DFT results

Formula, Symmetry, Theory, Result
germanium ditelluride (GeTe₂), #43, DFT-LDA, volume of the unit cell (Z = 24) 2470 Å³; volume per atom 34.31 Å³
BaNi₂Cl₆, #62, r2SCAN+U, unit cell volume (Z = 4) 852.5 Å³; volume per atom 23.68 Å³
Ca₂PdIn, #123, r2SCAN meta-GGA, conventional cell volume 99.03 Å³; number of formula units Z 1
DyMnGe, #62, r2SCAN meta-GGA, conventional cell volume (12 atoms) 236.9 Å³; volume per atom 19.74 Å³
Ga₄As₃N, #215, DFT (PBEsol), conventional cell volume 154.8 Å³; number of formula units Z 1
antiperovskite Y3TlC, Pm-3m, PET-OMAD-S (machine-learned potential), volume of the conventional unit cell 114.8 Å³; number of formula units Z 1
Au₂CdSnS₃Se, #8, r2SCAN meta-GGA, conventional cell volume 405.5 Å³; number of atoms in the cell 16
Mg2IrCu3, R-3m, PET-MAD-S 1.6 (machine-learned potential), unit cell volume (hexagonal axes) 259.5 Å³; number of atoms in the cell 18
TiRh₃Ga₂, #129, r2SCAN-L, unit cell volume (12 atoms) 169.6 Å³
CsTe2Se6, R-3m, MACE-MPA-0 (machine-learned potential), volume of the conventional unit cell (hexagonal axes) 1946 Å³; number of formula units Z 6; volume per atom 36.04 Å³
RuNiAl₃, #107, DFT (PBE), unit cell volume (10 atoms) 134.2 Å³
CsKTe₃, #36, r2SCAN meta-GGA, conventional cell volume 856.5 Å³; number of formula units Z 4
InSeS, Cm, MACE-MPA-0+D3(BJ) (machine-learned potential), volume of the unit cell (Z = 4) 290.2 Å³
magnesium selenide (MgSe), #136, DFT (PBEsol), unit-cell volume 218.3 Å³; number of atoms in the cell 8
gold (Au), #139, AM05, volume of the conventional unit cell (2 atoms) 34.17 Å³
AgCuGa, #187, r2SCAN-L, conventional cell volume 45.54 Å³; number of atoms in the cell 3